At the vdW-DF2 level, AgYTe2 in R3m shows a volume of the unit cell (hexagonal axes, 12 atoms) of 481.5 Å³.
According to AM05, NbVRh2Pt2Zn2 in C222 has a volume of the unit cell of 225.5 Å³ and a number of atoms in the cell of 16.